Calculated properties

Formula & Symmetry & System & Theory & Calculated widest DOS gap near the Fermi level EF [eV] & Calculated E_LUMO − E_HOMO [eV] \\
\hline
Sr2Bi2O2Te3 & C2/m & neutral Te vacancy (4-fold site), 27-atom cell & B3LYP & 1.415 & 1.415 \\